Task: estimate the PET-OMat-S (machine-learned potential) result for HfRbCsI₆ (F4̄3m, cubic).
Answer: unit cell volume (Z = 4) 1696 Å³ and volume per atom 47.10 Å³

Q: What does PET-OMat-S (machine-learned potential) give for Tl₃TaSe₄ (thallium tantalum selenide) (I4̄3m, cubic)?
A: The unit cell volume (16 atoms) is 526.5 Å³.

Q: What does r2SCAN meta-GGA give for Al₃FeSc₂ (R3̄m, rhombohedral)?
A: The unit cell volume (hexagonal axes) is 308.3 Å³ and the number of atoms in the cell is 18.

Task: estimate the vdW-DF-cx result for BiSeI (bismuth selenoiodide) (Pnma, orthorhombic).
Answer: unit cell volume 382.1 Å³ and number of formula units Z 4

Q: What does GGA-PBEsol give for Sr4Zn (Pm-3m)?
A: The unit cell volume is 235.0 Å³ and the number of formula units Z is 1.

Task: estimate the revTPSS result for half-Heusler PdTiGe.
Answer: unit cell volume 204.9 Å³ and number of formula units Z 4

Q: What does PET-MAD-S 1.6 (machine-learned potential) give for Y₄AsS₃ (I4/mmm, tetragonal)?
A: The unit cell volume is 352.0 Å³ and the number of formula units Z is 2.

Q: What does DFT-LDA give for Al₄Cu₂Pt (Cmmm, orthorhombic)?
A: The unit cell volume is 198.0 Å³ and the number of formula units Z is 2.

Task: estimate the GGA-PBE result for MgSiAs₂ (magnesium silicon arsenide) (R3̄m, rhombohedral).
Answer: unit cell volume (hexagonal axes) 231.1 Å³, number of atoms in the cell 12 and volume per atom 19.26 Å³

Task: estimate the r2SCAN meta-GGA result for Rh₅Ru₄ (I4/mmm, tetragonal).
Answer: unit cell volume 245.3 Å³ and number of formula units Z 2

Task: estimate the r2SCAN meta-GGA result for Co₂YSi (Pnma, orthorhombic).
Answer: unit cell volume (16 atoms) 245.3 Å³

Q: What does GGA-PBE give for LuSi (Cmcm)?
A: The unit cell volume is 160.2 Å³ and the number of atoms in the cell is 8.

Q: What does r2SCAN+rVV10 give for SnSb₁₁ (P3m1, trigonal)?
A: The unit cell volume is 365.0 Å³ and the number of atoms in the cell is 12.

Task: estimate the optB88-vdW result for W3Mo5 (P4/mmm).
Answer: unit cell volume 127.5 Å³ and number of formula units Z 1

Q: What does r2SCAN+rVV10 give for Ba₂TeI₂ (P3̄m1, trigonal)?
A: The unit cell volume is 236.6 Å³ and the number of atoms in the cell is 5.

Q: What does r2SCAN meta-GGA give for NiMoP (P6̄2m, hexagonal)?
A: The unit cell volume (9 atoms) is 109.2 Å³ and the volume per atom is 12.13 Å³.

Task: estimate the SevenNet-l3i5 (machine-learned potential) result for Ca4CoCuAg2N2 (I4/mmm).
Answer: unit cell volume 383.2 Å³, number of formula units Z 2 and volume per atom 19.16 Å³

Q: What does HSE06 hybrid DFT give for Mg3MnFe2Pt6 (Cmmm) (remark: not the ground state)?
A: The unit cell volume is 364.8 Å³, the number of formula units Z is 2 and the volume per atom is 15.20 Å³.

Q: What does HSE06 hybrid DFT give for LiNaSeO₄ (I4̄, tetragonal)?
A: The unit cell volume (14 atoms) is 210.6 Å³ and the volume per atom is 15.04 Å³.

Task: estimate the GGA-PBEsol result for GaNaTe₂ (I4̄2d, tetragonal).
Answer: unit cell volume 527.6 Å³ and number of atoms in the cell 16

Task: estimate the SCAN result for TaIrCuAl (F-43m).
Answer: unit cell volume 227.3 Å³ and number of formula units Z 4

Task: estimate the PET-OMat-S (machine-learned potential) result for SrBaAsCl (P4/mmm, tetragonal).
Answer: unit cell volume (4 atoms) 134.6 Å³

Q: What does GGA-PBEsol give for IrCr₇ (I4/mmm, tetragonal) (remark: doubtful)?
A: The unit cell volume (16 atoms) is 186.3 Å³ and the volume per atom is 11.64 Å³.

Task: estimate the r2SCAN+D4 result for TlNa₂As (P2₁/m, monoclinic).
Answer: unit cell volume 204.4 Å³ and number of formula units Z 2